Crystal, Symmetry, Case, Functional, Remark, Result
Ca2Ag3Zn2, C2/m, -, r2SCAN meta-GGA, -, L* (CIELAB colour) 86; redness (a*) 2; CIELAB yellow-blue coordinate b* 5; metric chroma C*ab 6
zinc-blende Si0.5Ge0.5, -, "P_{Ge}–Sb_{Si} pair, ordered mixed crystal", HSE06 hybrid DFT, -, ε(0/+) − Ev 0.60 eV; Ec − ε(0/+) 0.50 eV
La5Ni2Al3, Cmcm, -, r2SCAN meta-GGA, -, average volume per atom 25.7 Å³/atom
RbNa2Au3As2, R-3m, -, r²SCAN+rVV10, -, heat capacity per unit mass at constant volume and 298 K 0.223 kJ/(kg K)
LaZnIn2, Cmcm, -, r2SCAN meta-GGA, -, average Bader charge of La 1.33 e; average Bader charge of Zn -0.39 e; average Bader charge of In -0.47 e
cubic yttrium oxide, -, Si_{Y}–V_{Y} pair, r2SCAN meta-GGA, the host may rearrange around Si_Y–v_Y(+1), ε(2-/+) − Ev 0.97 eV
cubic quadruple perovskite CaMn7O12, -, -, r²SCAN+U, -, calculated band-gap energy 0.00 eV
Ac2HfN2Se2, I4/mmm, -, r2SCAN meta-GGA, -, average volume per atom 21.4 Å³/atom
AgNiF4, P21/c, UUDD spin arrangement, BEEF-vdW, -, electronic DOS in a window of about ±0.4 eV centered on the Fermi energy 0.538 states/eV per atom; largest atomic spin magnetic moment 1.247 Bohr magnetons; total energy relative to the ferromagnetically initialised calculation 51.43 meV per Ni atom
CaLaPdSn2, C2/m, -, r2SCAN meta-GGA, -, real part of the relative permittivity at 633 nm 5.1; imaginary dielectric function ε2(633 nm) 17
LaBN2, R-3c, -, r²SCAN shifted to the HSE06 gap, -, long-wavelength refractive index 2.39; ε∞ 5.70; RI at 589 nm 2.49; Δn(λ → ∞) 0.120; birefringence at 589 nm 0.138; V-number 17
Sr2Ca3LaTe6, C2/m, -, r²SCAN+rVV10, -, worst-axis ρ0λ 68.7 ×10⁻¹⁶ Ω m²
Nb2Ta3, C2/m, on the lattice of Nb2Mo3, BLYP, -, calculated band-gap energy 0.00 eV
Na2GaBS4, I-4, -, r2SCAN meta-GGA, -, average Bader volume per Na atom 9.8 Å^3; average Bader volume per Ga atom 12.6 Å^3; average Bader volume per B atom 3.9 Å^3; average Bader volume per S atom 30.3 Å^3
Ag4SnBi, F-43m, -, r²SCAN+SOC, -, average volume per atom 21.2 Å³/atom
CuPtSe3, C2/m, -, r2SCAN meta-GGA, -, distance between the nearest copper and selenium atoms 2.34 angstrom; distance between the nearest platinum and selenium atoms 2.50 angstrom